Hg3UO6 (R-3, rhombohedral)
functional: r2SCAN+rVV10
formation energy per atom: -1.39 eV atom⁻¹

Ba2AgTeO6 (I4/m)
functional: r²SCAN
calculated band gap: 0.28 eV

Sr2N (R-3m)
functional: r²SCAN
minimum plasma energy over polarizations: 0.95 eV
α_sol (flat surface): 69 %
daylight transmittance at a film thickness of 200 nm: 2 %

RuNiSnSi (Pmn2_1, orthorhombic), +0.8% equibiaxial strain in (100)
functional: GGA-PBE
remark: doubtful
strain energy: 0.745 meV per atom

MnAlB (Cmcm, orthorhombic), double counting: fixed, kelvin: 600
functional: PBEsol+DMFT at 600 K with a fixed double counting
share of the density of states projected onto magnetic ions at the poorer gap edge in dynamical mean-field theory (0 if there is no gap or a wide band sets it): 0.0 %
mean persistent Mn moment (DMFT): 1.1 μB

HfZrS (P-3m1)
functional: r²SCAN
volume per atom: 19.6 A^3/atom

Ba2LuNbO6 (Fm-3m)
functional: r²SCAN
volumetric mass density: 7.19 g/cc
decomposition energy (negative if stable): -85 meV per atom
crystal binding energy relative to isolated atoms: 6.60 eV atom⁻¹

LaZnSn (P63/mmc)
functional: r2SCAN+rVV10
formation energy per atom: -0.78 eV atom⁻¹

Li2O (Fm-3m), -2% biaxial strain in the (001) plane
functional: GGA-PBEsol
wavenumber of the lowest-lying optical phonon at the Brillouin zone centre (negative if imaginary): 474.2 1/cm
average κ_L at 300 K: 25.35 W m-1 K-1
κ_ph ∥ c at 300 K: 26.25 W m-1 K-1
mean phonon thermal conductivity κ_ph at 300 K, excluding phonon-isotope scattering: 26.34 W m-1 K-1

ZnMnCr4S8 (F-43m, cubic)
functional: r²SCAN
volumetric mass density: 3.83 g/cc
decomposition energy (negative if stable): 0 meV per atom
crystal binding energy relative to isolated atoms: 4.11 eV atom⁻¹

AcAu5In (I-4m2, tetragonal)
functional: GGA-PBEsol
ξ_0 (clean limit): 1115 nm
twice the first moment of the Eliashberg function α²F(ω): 38 meV²
London penetration depth λ_L in the clean limit: 49 nm
logarithmic average phonon frequency ω_log: 7.2 meV

AlGaF6 (R-3, rhombohedral)
functional: GGA-PBEsol
long-wavelength index of refraction (isotropic average): 1.465
n_e − n_o: 0.005